Calculated properties

| Crystal | Symmetry | Method | Remark | Result |
|---|---|---|---|---|
| Li5CrI8 | Cmmm, no. 65 | HSE06 | - | computed E_g^dir 2.23 eV; computed E_gap with SO coupling 1.73 eV |
| Tl3Co2Br8 | P-1 | HSE06 | - | computed single-spin-channel band gap 3.45 eV |
| Zr6FeNi | Amm2, no. 38 | r2SCAN | - | computed bandgap 0.0 eV |
| LiInSi2O6 clinopyroxene | - | r2SCAN | without LO-TO splitting | top zone-centre optical mode 1063 cm^-1 |